- Al in place of Si at the interface of NiSi2(001) on Si(001), 1.69×10¹⁴ per cm²: hybrid DFT (HSE06) (remark: an idealized interface; the same calculation in r2SCAN failed its lab check) energy of the substitutional solute deep inside the Si region, relative to the primary interface site 1.92 eV, energy at the substitutional site in the third Si atomic layer relative to the main interface site 1.19 eV, energy change on moving the impurity from the main interface site to the Si site in the second atomic layer of NiSi2 0.00 eV, energy at the Si site in bulk NiSi2 relative to the main interface site -0.18 eV
- Si0.5Ge0.5/Si(110) heterojunction with Te on an interfacial Ge or Si site, 1.19×10¹⁴ cm⁻²: DFT (r2SCAN) (remark: the alloy is an ordered stand-in) energy change on moving the impurity from the main interface site to the Ge site in the second atomic layer of Si0.5Ge0.5 0.02 eV, energy at the Ge site in bulk Si0.5Ge0.5 relative to the main interface site 0.00 eV, energy at the Si site in bulk Si0.5Ge0.5 relative to the main interface site 0.15 eV
- platinum contact on GaN, Pt(001)/GaN(0001), with sulfur on the nitrogen site at the interface, 1.42×10¹⁴ cm⁻²: hybrid DFT (HSE06) (remark: a lone dopant may differ; an idealized interface; the same calculation in r2SCAN failed its lab check on Si and Ge) energy at the N site in bulk GaN relative to the main interface site 2.10 eV, energy on the N site in the fourth atomic layer of GaN relative to the main interface site 0.95 eV, energy change on moving the impurity from the main interface site to the N site in the second atomic layer of GaN 0.00 eV
- Si0.75Ge0.25/Si(001) heterojunction with Sb on an interfacial Ge or Si site, 1.69×10¹⁴ cm⁻²: DFT (r2SCAN) (remark: the alloy is an ordered stand-in) energy change on moving the impurity from the main interface site to the Ge site in the second atomic layer of Si0.75Ge0.25 0.00 eV, energy at the Si site in bulk Si0.75Ge0.25 relative to the main interface site 0.02 eV, energy at the Ge site in bulk Si0.75Ge0.25 relative to the main interface site -0.01 eV
- In in place of Ge at the interface of TiGe2(010) on Ge(001), 1.24×10¹⁴ per cm²: hybrid DFT (HSE06) (remark: the contact is strongly strained; an idealized interface; the same calculation in r2SCAN failed its lab check) energy of the substitutional solute deep inside the Ge region, relative to the primary interface site 0.96 eV, energy at the substitutional site in the third Ge atomic layer relative to the main interface site 0.42 eV, substitutional impurity energy in the second atomic plane of germanium, referenced to the principal interface site 0.00 eV, energy with respect to the main interfacial site when replacing Ge in the first atomic layer of germanium 0.09 eV, energy at the Ge site in bulk TiGe2 relative to the main interface site 0.53 eV
- N substituting for O at the Pt(110)/β-Ga2O3(100) interface, 1.89×10¹⁴ cm⁻²: hybrid DFT (HSE06) (remark: a nearly equal site gives another shift; an idealized interface; the same calculation in r2SCAN failed its lab check on Si and Ge) substitutional site energy on the O sublattice in the fifth atomic layer of β-Ga2O3, with the main interface site as zero 1.48 eV, defect energy difference from the main interface site, O-substitutional in layer 1 of β-phase Ga2O3 0.00 eV
- Si0.75Ge0.25/Si(110) heterojunction with Al on an interfacial Ge or Si site, 1.19×10¹⁴ cm⁻²: hybrid DFT (HSE06) (remark: the alloy is an ordered stand-in) energy of the substitutional solute deep inside the Si region, relative to the primary interface site 0.16 eV, energy change on moving the impurity from the main interface site to the Si site in the second atomic layer of Si0.75Ge0.25 0.00 eV, energy at the Si site in bulk Si0.75Ge0.25 relative to the main interface site -0.02 eV
- As substituting for Si at the Si(001)/SiO2 interface (rough model), 1.69×10¹⁴ cm⁻²: DFT (r2SCAN) (remark: another sort of site lies lower; a nearly equal site gives another shift; energies inside the oxide are probably several eV too high; an idealized interface; this method failed its lab check) energy at the Si site in bulk SiO2 relative to the main interface site 6.55 eV, energy at the O site in bulk SiO2 relative to the main interface site 1.13 eV